When HgAt2 [I-42d] is calculated with DFT-r2SCAN, the volume of the unit cell is 550.5 Å³ and the number of atoms in the cell is 12.